Computed values

r2SCAN + spin-orbit coupling run on Zn2TiF8 (C2/m), electrons (remark: The electrons are so heavy that they may hop rather than move in bands, which the calculation assumes) finished: Seebeck coefficient at 900 K (doping 1e+18 per cm³) = -844 μV/K, Seebeck coefficient at 900 K (doping 1e+19 per cm³) = -645 μV/K, Seebeck coefficient at 900 K (doping 1e+20 per cm³) = -447 μV/K, Seebeck coefficient at 900 K (doping 1e+21 per cm³) = -248 μV/K
r2SCAN meta-GGA run on monoclinic AlTaO4 (C2/m) finished: hole mass (along b) = 2.9 m_e, hole mass (at 16° from the normal to the ab plane) = 3.0 m_e, hole mass (at 16° from a) = 7.3 m_e